Simulation summary

Task: estimate the PBEsol result for zinc monoxide (P42/mnm).
Answer: volume of the unit cell (Z = 4) 98.66 Å³

Q: What does r2SCAN+rVV10 give for Sc2GeSe (R-3m)?
A: The unit cell volume (hexagonal axes) is 248.0 Å³ and the number of atoms in the cell is 12.

Q: What does r2SCAN give for Mn2RuPd7Pt2 intermetallic (Cmmm)?
A: The volume of the unit cell (Z = 2) is 358.1 Å³.

Q: What does HSE06 give for LuZrNS2 (P4/nmm)?
A: The unit cell volume (Z = 2) is 190.6 Å³.

Q: What does PBEsol give for ordered Mg0.75Zn0.25Se0.25S0.75 (Amm2)?
A: The unit cell volume is 283.0 Å³ and the number of atoms in the cell is 16.

Q: What does SevenNet-0 (machine-learned potential) give for SrCa5O6 (strontium calcium oxide) (C2/m)?
A: The cell volume V (Z = 2) is 353.5 Å³.

Q: What does HISS+SOC give for Hf2ZrGa3Al6 (Fmmm)?
A: The volume of the conventional unit cell (Z = 4) is 821.6 Å³ and the volume per atom is 17.12 Å³.

Q: What does rVV10 give for Al5GaSe6 (aluminum gallium selenide) (Cm) (remark: doubtful: it relaxed to a cell whose proportions differ from the given one's by over 8%)?
A: The volume of the unit cell (24 atoms) is 619.2 Å³ and the volume per atom is 25.80 Å³.